r2SCAN+U gives TaURb₂O₆ (#225) a formation energy relative to the convex hull of 12 meV atom⁻¹ and a ρ_calc of 7.77 g/cm³. r²SCAN gives NpScBa₂O₆ (#12) a formation energy relative to the convex hull of 0.0 meV atom⁻¹, a cohesive energy per atom of 6.42 eV per atom, a ρ_calc of 7.11 g/cm³ and an E_form (SOC) of -3.491 eV per atom. r2SCAN+U gives KSn2MoF8 (P-1) a formation energy relative to the convex hull of 30 meV atom⁻¹, a ρ_calc of 4.40 g/cm³ and an E_form (SOC) of -2.644 eV per atom. r2SCAN+rVV10 gives Ba2Sr2BiSbO (I4mm) a formation energy relative to the convex hull of 0.0 meV atom⁻¹, a cohesive energy per atom of 4.19 eV per atom, a ρ_calc of 5.69 g/cm³ and an E_form (SOC) of -1.825 eV per atom.